{"compound": "Ba2Cu2STeSe", "space_group": "Cm", "system": "+2% equibiaxial strain in (001), other strain components zero", "method": "PBEsol", "frequency of the lowest Γ-point optical mode (negative values denote imaginary frequencies) [cm-1]": 38.95}